Computed values

Q: What does GGA-PBEsol give for Mg1 O2 Zn1 (#123)?
A: The conventional cell volume (4 atoms) is 38.18 Å³.

Task: estimate the PET-OMat-S (machine-learned potential) result for Bi1 Ca3 N1 Sb1 Sc1 (#15).
Answer: conventional cell volume (28 atoms) 700.6 Å³ and volume per atom 25.02 Å³

Q: What does r²SCAN give for Co1 Cu7 (#69)?
A: The conventional cell volume is 367.7 Å³ and the number of formula units Z is 4.

Q: What does PET-OMAD-S (machine-learned potential) give for Cl6 Cs1 In1 K2 (#148)?
A: The conventional cell volume (hexagonal axes, 30 atoms) is 1013 Å³ and the volume per atom is 33.75 Å³.

Q: What does DFT-LDA give for rock-salt lead telluride?
A: The conventional cell volume is 262.5 Å³ and the number of atoms in the cell is 8.

Q: What does r2SCAN+rVV10 give for PbS (Pnma)?
A: The conventional cell volume (8 atoms) is 209.5 Å³.

Q: What does r²SCAN give for Al1 In1 N2 (#8)?
A: The conventional cell volume is 509.6 Å³ and the number of formula units Z is 10.

Q: What does PET-MAD-S 1.6 (machine-learned potential) give for Al2 S1 Se2 (#8)?
A: The conventional cell volume is 243.2 Å³ and the number of atoms in the cell is 10.